PtCu3Al4 in Im-3m by PET-OMat-S (machine-learned potential) → unit-cell volume (16 atoms) 218.4 Å³
ScPt7 in Fm-3m, No. 225 by DFT-LDA → unit cell volume 477.1 Å³, number of formula units Z 4
KSr2Mg2P3 in R-3m, No. 166 by r2SCAN+rVV10 → unit cell volume (hexagonal axes) 643.9 Å³, number of formula units Z 3
tetradymite-type Sb2SeTe2 by DFT-LDA → volume of the unit cell (hexagonal axes) 438.2 Å³, number of atoms in the cell 15
YGe in I41/amd, No. 141 by DFT (r2SCAN) → volume of the unit cell (Z = 8) 365.4 Å³
CO2 (carbon dioxide) in R-3c, No. 167 by rVV10 → conventional cell volume (hexagonal axes) 1005 Å³, number of formula units Z 24
InSn2Cl5 in C2/m, No. 12 by r2SCAN+rVV10 → volume of the conventional unit cell (Z = 2) 458.1 Å³
Ba3As2P in P-62m, No. 189 by r2SCAN+D3(BJ) → volume of the unit cell (Z = 2) 415.9 Å³
ScIrSn in F-43m, No. 216 by DFT (PBEsol) → unit cell volume (12 atoms) 250.5 Å³
Sc6IrRh3Cu2 in Cm, No. 8 by DFT (PBEsol) → conventional cell volume 391.1 Å³, number of atoms in the cell 24
Zn2Hg3STe4 in Cm, No. 8 by Stillinger-Weber (force field) → volume of the conventional unit cell (20 atoms) 585.3 Å³
Zr6C3N2 in C2/m, No. 12 by r2SCAN+SOC → unit cell volume 305.3 Å³, number of atoms in the cell 22
NbNi2Si2 in I4/mmm, No. 139 by HISS → volume of the conventional unit cell (10 atoms) 124.8 Å³
hexagonal Ni3In by CHGNet 0.3.0 (machine-learned potential) → conventional cell volume 104.1 Å³, number of atoms in the cell 8, volume per atom 13.02 Å³
Li2CuNbS4 in I-4 by DFT (r2SCAN) → unit cell volume 329.1 Å³, number of formula units Z 2
Nb2W5 in R-3m, No. 166 by DFT (r2SCAN) → conventional cell volume (hexagonal axes, Z = 3) 344.6 Å³
Sr2Mg2AgAu3Zn2 in C2, No. 5 by DFT (PBEsol) → unit cell volume (20 atoms) 435.4 Å³
Au2InScF6 in Fm-3m by PET-MAD-S 1.6 (machine-learned potential) → cell volume V (Z = 4) 598.4 Å³
Sc2Ir3Sn2 in R3m, No. 160 by DFT (r2SCAN) → cell volume V (hexagonal axes) 385.4 Å³, number of atoms in the cell 21
HfPd in Pmma, No. 51 by CHGNet 0.3.0 (machine-learned potential) → volume of the unit cell (4 atoms) 73.38 Å³, volume per atom 18.35 Å³
HfZrRh6 in P4/mmm, No. 123 by DFT (r2SCAN) → conventional cell volume 120.7 Å³, number of formula units Z 1
ferroelectric LN in R3c, No. 161 by DFT (PBEsol) → conventional cell volume (hexagonal axes, Z = 6) 315.6 Å³
V3Fe3Co2 in P-4m2, No. 115 by DFT (PBEsol) → unit cell volume 90.89 Å³, number of formula units Z 1
TeSe3O8 in Ama2, No. 40 by r2SCAN+D3(BJ) → unit cell volume (Z = 4) 721.4 Å³